Calculated properties

Compound; Space group; Case; experiment; Functional; Remark; Result
antifluorite Mg2Si; -; biaxial ε_∥ = +1%, (001) plane; unstrained Mg2Si (Fm-3m): density 1.98 g/cm³ (300 K); hybrid DFT (HSE06); -; "ρ_calc 1.977 g/cm^3; average nearest-neighbor distance ⟨d_NN⟩ 2.756 Å; minimum first-shell coordination distance d_min of Mg 2.756 Å; longest Mg–neighbour distance in the first coordination sphere 2.756 Å; strain perpendicular to the (001) plane -0.373 %"
MgFe3O5; Cmcm; -; -; DFT (r2SCAN); not the ground state; "ρ_calc 5.101 g/cm^3; average nearest-neighbor distance ⟨d_NN⟩ 2.009 Å; a-axis lattice constant 2.886 Å; lattice constant b 9.775 Å; cell parameter along the c axis 12.55 Å; mean interatomic distance between magnesium and its 6 nearest neighbouring atoms 2.157 Å"
tetragonal Ag1 Nb1 Pd6; #123; -; -; DFT (r2SCAN); -; "ρ_calc 11.30 g/cm^3; cohesive energy E_c 4.51 eV/atom; density of states at the Fermi level 0.664 per eV per atom"
SrCa3O4; Pm-3m; -; -; DFT (r2SCAN); -; "ρ_calc 3.84 g/cm^3; decomposition energy (negative if stable) 45 meV per atom; cohesive energy E_c 5.54 eV/atom"
a-Ti21.5Nb10.1O68.4; -; -; -; r²SCAN+rVV10; a learned potential made the glass; density d 4.12 g/cm^3
orthorhombic B1 Nb1 Ni1; #63; -; -; DFT (r2SCAN); -; "ρ_calc 8.11 g/cm^3; decomposition energy (negative if stable) 27 meV per atom; cohesive energy E_c 6.35 eV/atom; density of states at the Fermi level 0.41 per eV per atom"
a-Hf–Si–Zr–O–N (22.2 at.% Hf, 6.9 at.% Si, 5.5 at.% Zr, 57.5 at.% O and 7.8 at.% N); -; -; -; r²SCAN+rVV10; a learned potential made the glass; density d 7.58 g/cm^3
YHS; P-6m2; -; -; DFT (r2SCAN); -; "ρ_calc 4.45 g/cm^3; decomposition energy (negative if stable) -82 meV per atom; cohesive energy E_c 4.91 eV/atom"